First-principles data

compound & space group & theory & result \\
\hline
Ba8Bi3AsBr4 & #166 & r²SCAN+rVV10 & zz component of the Bi electric-field-gradient tensor in its principal axis system 12.8 ×10²¹ V/m²; η_Q(Bi) 0.23; absolute value of the nuclear quadrupole coupling constant of bismuth 131 MHz; highest-frequency Bi NQR line 21.7 MHz; zz component of the As electric-field-gradient tensor in its principal axis system 3.78 ×10²¹ V/m²; η_Q(As) 0.00 \\
SnWF6 & C2/c & r²SCAN+U & zz component of the Sn electric-field-gradient tensor in its principal axis system -15.7 ×10²¹ V/m²; η_Q(Sn) 0.26; zz component of the W electric-field-gradient tensor in its principal axis system 18.8 ×10²¹ V/m²; η_Q(W) 0.44 \\